compound & symmetry & case & method & softest optical mode frequency at q = 0 (negative if unstable) [cm⁻¹] \\
\hline
TlTeS & P1 & biaxial ε$_{∥}$ = +0.75%, (001) plane & DFT-r2SCAN & 32.80 \\
CoPtNi2Al2 & P4mm & - & PET-OMat-S (machine-learned potential) & 104.1 \\
CaAg$_{4}$P$_{2}$ & Cmmm & pressure: 10 GPa & MACE-MPA-0 (machine-learned potential) & 83.71 \\
TiNbAl & P6$_{3}$/mmc & +1.2% [11$\bar{2}$0]/[1$\bar{1}$00] shear strain & DFT-HSE06 & 127.3 \\
SnO & Pmn21 & -1% biaxial strain in the (001) plane & r2SCAN+rVV10 & 102.4 \\
Sc$_{3}$SeS$_{2}$ & Immm & - & DFT-HSE06 & -70.92 \\
In$_{5}$GaP$_{5}$As & P3m1 & +2% biaxial strain parallel to (11$\bar{2}$0), zero out-of-plane strain & PET-OMat-S (machine-learned potential) & 33.52 \\
Cu3Ge & Pm-3m & - & optB88-vdW & 119.4 \\
L12 Ni3Ge & Pm-3m & -1.5% biaxial strain in the (111) plane & DFT-HSE06 & 155.3 \\
NiSe & R$\bar{3}$m & - & DFT (LDA) & 112.2 \\
Ti$_{6}$In$_{2}$O & P$\bar{3}$m1 & - & DFT-HSE06 & 113.4 \\
PbSi3CGe3 & Pmm2 & +1.2% biaxial strain in the (100) plane & PET-MAD-S 1.6 (machine-learned potential) & 80.29 \\
Ti$_{3}$Mo & P4/nmm & - & MACE-MPA-0 (machine-learned potential) & 52.54 \\
InBSb$_{2}$ & P$\bar{4}$m2 & - & PET-OMat-S (machine-learned potential) & 15.74 \\
ordered Ti$_{2}$BiSb$_{2.5}$As$_{0.5}$ & Amm2 & +2.4% biaxial strain parallel to (010), zero out-of-plane strain & DFT-PBEsol & 60.29 \\
Pb$_{2}$NiF$_{6}$ & P$\bar{3}$ & - & BEEF-vdW & 16.10 \\